{"formula": "CaAgAuAl2", "sg": "Imm2", "xc": "DFT (r2SCAN)", "resistivity times mean free path along worst axis [×10⁻¹⁶ Ω m²]": 12.5}
{"formula": "Cs4(HSeO4)2(H3AsO4)(SeO4)", "sg": "No. 4", "xc": "DFT (r2SCAN)", "elastic constant (C46) [GPa]": -1.6}
{"formula": "Mg2Sc2Li", "sg": "No. 139", "case": "+2% biaxial strain in the (100) plane", "xc": "SevenNet-0 (machine-learned potential)", "volume [Å³ per atom]": 22.4}
{"formula": "Pt3GeBi5", "sg": "No. 157", "xc": "r2SCAN+rVV10", "states at the Fermi level [per eV per atom]": 0.40}
{"formula": "Sr2Sn", "sg": "No. 62", "case": "tin-site antimony (SbSn), in the growth that favours it most", "xc": "r2SCAN with HSE06 band edges", "formation energy with Fermi level at valence band top (charge +1) [eV]": -0.38, "formation energy with Fermi level at valence band top (charge 0) [eV]": 0.20}
{"formula": "Tl2AgBiCl6", "sg": "P21/c", "xc": "r2SCAN+rVV10", "quadrupole coupling size (Bi) [MHz]": 11.4, "highest NQR line (Bi) [MHz]": 1.78}
{"formula": "huntite-type YFe3(BO3)4", "sg": "No. 155", "xc": "r2SCAN+U shifted to the HSE06 gap", "refractive index at long wavelengths": 1.92, "electronic permittivity": 3.68, "refractive index at 589 nm": 1.97, "birefringence at long wavelengths": 0.077, "birefringence at 589 nm": 0.085, "Abbe number": 23}
{"formula": "amorphous 35.1Al2O3·64.9GeO2", "xc": "r2SCAN with HSE06's shift", "remark": "a learned potential made the glass", "calculated Tauc gap [eV]": 4.432, "refractive index at 633 nm": 1.722}
{"formula": "Cu2As4S3Cl2", "sg": "No. 11", "xc": "r2SCAN+rVV10 and r2SCAN", "electron Frohlich coupling": 1.18, "electron polaron binding [meV]": 25, "electron polaron mass [m_e]": 1.6, "hole Frohlich coupling": 2.12, "hole polaron binding [meV]": 46, "hole polaron mass [m_e]": 6.4}
{"formula": "La6SbAs2S3", "sg": "No. 12", "xc": "r2SCAN+rVV10", "interband ε2 (0.5 eV)": 14, "interband ε2 (0.75 eV)": 3.9, "interband ε2 (1 eV)": 1.8, "interband ε2 (1.25 eV)": 1.0, "interband ε2 (1.5 eV)": 0.81, "interband ε2 (2 eV)": 3.1}
{"formula": "alpha-LiFeO2-type LiInO2", "xc": "the study of doping limits (r2SCAN+rVV10, against HSE06's band edges)", "n-type doping limit below the conduction-band bottom [eV]": -0.01, "p-type doping limit above the valence-band top [eV]": 1.26}
{"formula": "Lu2O2(O2)", "sg": "No. 12", "case": "at 300 K", "xc": "DFT (r2SCAN)", "lattice thermal conductivity within one 100 nm grain (a) [W/(m K)]": 13, "lattice thermal conductivity within one 100 nm grain (b) [W/(m K)]": 12, "lattice thermal conductivity within one 100 nm grain (c) [W/(m K)]": 9.4}